DFT results

NaCeP2Se6 in P21/c | r2SCAN | unit-cell volume (40 atoms) 1040 Å³